DFT results

| compound | symmetry | functional | remark | result |
|---|---|---|---|---|
| MgSnF4 | P-1 | r²SCAN | - | frequency of the highest phonon mode 559 cm⁻¹; highest longitudinal-optic mode frequency at the Brillouin zone centre 559 cm⁻¹; mean phonon frequency 255 cm⁻¹; first-moment Debye temperature 489 K; max. phononic bandgap width 0 cm⁻¹; zero-point energy 47.4 meV atom⁻¹ |
| ZnSbF₇ | Imma | r²SCAN | - | frequency of the highest phonon mode 730 cm⁻¹; highest longitudinal-optic mode frequency at the Brillouin zone centre 730 cm⁻¹; mean phonon frequency 290 cm⁻¹; first-moment Debye temperature 557 K; max. phononic bandgap width 77 cm⁻¹; zero-point energy 54.0 meV atom⁻¹ |
| promethium(III) oxide | P3̄m1 | r²SCAN | - | frequency of the highest phonon mode 599 cm⁻¹; highest longitudinal-optic mode frequency at the Brillouin zone centre 599 cm⁻¹; mean phonon frequency 286 cm⁻¹; first-moment Debye temperature 548 K; max. phononic bandgap width 0 cm⁻¹; zero-point energy 53.1 meV atom⁻¹ |
| ZnSnO₂ | C2/m | r²SCAN | - | frequency of the highest phonon mode 601 cm⁻¹; highest longitudinal-optic mode frequency at the Brillouin zone centre 595 cm⁻¹; mean phonon frequency 272 cm⁻¹; first-moment Debye temperature 523 K; max. phononic bandgap width 0 cm⁻¹; zero-point energy 50.7 meV atom⁻¹ |
| K₂LiVO₄ | C2/m | r²SCAN | - | frequency of the highest phonon mode 919 cm⁻¹; highest longitudinal-optic mode frequency at the Brillouin zone centre 919 cm⁻¹; mean phonon frequency 336 cm⁻¹; first-moment Debye temperature 645 K; max. phononic bandgap width 273 cm⁻¹; zero-point energy 62.5 meV atom⁻¹ |
| SrLaMo2O8 | I-4 | r²SCAN+U | - | frequency of the highest phonon mode 893 cm⁻¹; mean phonon frequency 343 cm⁻¹; first-moment Debye temperature 658 K; max. phononic bandgap width 203 cm⁻¹; zero-point energy 63.8 meV atom⁻¹; c_V(298 K) 0.425 J/g·K |
| CuZrTiO₅ | P2₁2₁2₁ | r²SCAN | - | frequency of the highest phonon mode 844 cm⁻¹; highest longitudinal-optic mode frequency at the Brillouin zone centre 791 cm⁻¹; mean phonon frequency 368 cm⁻¹; first-moment Debye temperature 707 K; max. phononic bandgap width 0 cm⁻¹; zero-point energy 68.5 meV atom⁻¹ |
| spinel ZnSc₂O₄ | - | r²SCAN | - | frequency of the highest phonon mode 674 cm⁻¹; highest longitudinal-optic mode frequency at the Brillouin zone centre 674 cm⁻¹; mean phonon frequency 356 cm⁻¹; first-moment Debye temperature 683 K; max. phononic bandgap width 26 cm⁻¹; zero-point energy 66.2 meV atom⁻¹ |
| LaMgPd | P6̄2m | r²SCAN | - | frequency of the highest phonon mode 264 cm⁻¹; mean phonon frequency 123 cm⁻¹; first-moment Debye temperature 236 K; max. phononic bandgap width 73 cm⁻¹; zero-point energy 22.9 meV atom⁻¹; c_V(298 K) 0.267 J/g·K |
| Ga₄GeSb₂Te | I4̄2m | r²SCAN+rVV10 | - | frequency of the highest phonon mode 278 cm⁻¹; highest longitudinal-optic mode frequency at the Brillouin zone centre 278 cm⁻¹; mean phonon frequency 150 cm⁻¹; first-moment Debye temperature 287 K; max. phononic bandgap width 16 cm⁻¹; zero-point energy 27.9 meV atom⁻¹ |
| SrCu₃O₄ | Cmmm | r²SCAN | - | frequency of the highest phonon mode 626 cm⁻¹; highest longitudinal-optic mode frequency at the Brillouin zone centre 626 cm⁻¹; mean phonon frequency 293 cm⁻¹; first-moment Debye temperature 562 K; max. phononic bandgap width 20 cm⁻¹; zero-point energy 54.5 meV atom⁻¹ |
| Cu₄NiSi₂S₇ | P1 | r²SCAN | may be too low, without LO-TO splitting | frequency of the highest phonon mode 540 cm⁻¹ |